[r2SCAN+rVV10+SOC] K2UO4 (I4/mmm): unit-cell volume = 244.0 Å³, number of atoms in the cell = 14
[r²SCAN] trigonal Rb2 S9 Sc6 (No. 162): unit-cell volume = 794.6 Å³, number of formula units Z = 2, volume per atom = 23.37 Å³
[HSE06] D019 MoRh3 (P63/mmc): unit-cell volume = 109.9 Å³, number of formula units Z = 2
[SevenNet-0 (machine-learned potential)] tetragonal In2 O6 Sr3 (No. 139): unit-cell volume = 358.7 Å³, number of formula units Z = 2
[PBEsol] TiNi3Al5 (Imm2): unit-cell volume = 271.8 Å³, number of atoms in the cell = 18
[PBEsol] monoclinic In1 N4 Sc1 Y2 (No. 12): unit-cell volume = 418.8 Å³, number of formula units Z = 4, volume per atom = 13.09 Å³
[WC] cubic Ca1 Cu1 Ga1 Y1 (No. 216): unit-cell volume (16 atoms) = 343.0 Å³
[LDA] La4Ac2B2N7 (C2/m): unit-cell volume (30 atoms) = 466.8 Å³